First-principles data

crystal, symmetry, method, mean linear thermal expansion coefficient at room temperature from r2SCAN [ppm/°C], "mean αL (r²SCAN, 300–1000 K) [ppm/°C]", average Grüneisen parameter at room temperature (r2SCAN), "αV BT (300 K, r²SCAN) [MPa/K]"
Sn3ZnZr5, No. 193, "r2SCAN, quasi-harmonic to first order", 9.0, 9.4, 1.61, 3.04